Computed values

crystal  symmetry  functional  result
tetragonal Ge₂O₆SnTi  P4/mmm  SevenNet-l3i5 (machine-learned potential)  cell volume (10 atoms) 123.8 Å³
ceria (CeO2)  Fm-3m  vdW-DF3-opt2  unit cell volume (12 atoms) 160.7 Å³; volume per atom 13.39 Å³
monoclinic O₆₄Si₃₁Sn  C2  DFT-r2SCAN  conventional cell volume (Z = 2) 2784 Å³
rhombohedral NaO₂Tb  R3̄m  DFT-PBEsol  unit cell volume (hexagonal axes, Z = 3) 166.5 Å³
hexagonal BMg  P6₃/mmc  optB88-vdW  unit-cell volume 53.33 Å³; number of formula units Z 2
LaLuAg2Te4  Cmm2  r2SCAN+rVV10  unit cell volume 485.8 Å³; number of formula units Z 2; volume per atom 30.36 Å³
Au4Bi4O4SeS3  Imm2  DFT-r2SCAN  conventional cell volume 600.4 Å³; number of formula units Z 2
Ba4PtOI2  P2/m  MACE-MPA-0 (machine-learned potential)  volume of the conventional unit cell 287.9 Å³; number of formula units Z 1